NbSc2Se8Ta (space group C2) by PET-OMAD-S (machine-learned potential) -> unit cell volume 530.1 Å³, number of formula units Z 2
Ca3O6W (space group P21/c) by r2SCAN0 -> unit cell volume 253.6 Å³, number of atoms in the cell 20
Ir3Nb2Ru3 (space group P-3m1) by PBEsol -> volume of the unit cell 231.3 Å³, number of formula units Z 2, volume per atom 14.45 Å³
CSnTa2 (space group R-3m) by vdW-DF2 -> conventional cell volume (hexagonal axes) 205.6 Å³, number of atoms in the cell 12
Nb2TaTiW4 (space group C2/m) by BEEF-vdW -> unit cell volume 269.3 Å³, number of formula units Z 2, volume per atom 16.83 Å³
NiCo2S4 (space group Fd-3m) by PBEsol -> volume of the unit cell (56 atoms) 777.7 Å³, volume per atom 13.89 Å³
CoP3 (space group Im-3) by r2SCANh -> unit cell volume (32 atoms) 450.9 Å³
CdMg2O6Sn3 (space group P4mm) by PBE+D3(BJ) -> conventional cell volume (12 atoms) 188.0 Å³
GeNiZr (space group P4/nmm) by BLYP -> cell volume V 101.0 Å³, number of atoms in the cell 6
MnNaSb2 (space group P4/nmm) by r2SCAN -> unit-cell volume 214.7 Å³, number of formula units Z 2
Cl6FePd (space group C2) by r2SCAN+U+rVV10 -> unit cell volume 372.2 Å³, number of formula units Z 2, volume per atom 23.26 Å³
Ag2Au2K3Se2 (space group P-3m1) by r2SCAN -> unit-cell volume 248.4 Å³, number of atoms in the cell 9
Li2MoO4 (space group Fd-3m) by PET-OMAD-S (machine-learned potential) -> cell volume 591.2 Å³, number of atoms in the cell 56
Co3Ag (space group Pmmn) by PET-OMat-S (machine-learned potential) -> unit-cell volume 101.5 Å³, number of atoms in the cell 8, volume per atom 12.69 Å³
CuPt-ordered AsIn2P (space group R3m) by GFN1-xTB (tight binding) -> cell volume V (hexagonal axes) 326.9 Å³, number of formula units Z 3, volume per atom 27.24 Å³
Cd2O7P2 (space group C2/m) by r2SCAN -> unit-cell volume 274.6 Å³, number of atoms in the cell 22, volume per atom 12.48 Å³
Ca3Ag4I10 (space group P-1) by r2SCAN -> unit cell volume 1345 Å³, number of formula units Z 2
PbZnTe2 (space group P3m1) by vdW-DF-cx -> unit-cell volume (Z = 1) 142.8 Å³
FrSe2Y (space group R-3m) by PET-MAD-S 1.6+D3(BJ) (machine-learned potential) -> volume of the conventional unit cell (hexagonal axes) 399.2 Å³, number of formula units Z 3
Li2AgCu2 (space group I4/mmm) by PBEsol -> cell volume V (10 atoms) 130.2 Å³
O5V2 (space group Pnma) by r2SCAN+rVV10 -> unit cell volume (28 atoms) 346.6 Å³
MnFe2Pd4Pt5 (space group Pmm2) by PBEsol -> volume of the unit cell 171.1 Å³, number of formula units Z 1, volume per atom 14.26 Å³
AgAlCa2 (space group P21/m) by r2SCAN -> cell volume 223.2 Å³, number of formula units Z 2, volume per atom 27.90 Å³
K3NaNp2O6 (space group C2/c) by r2SCAN -> unit cell volume 796.8 Å³, number of formula units Z 4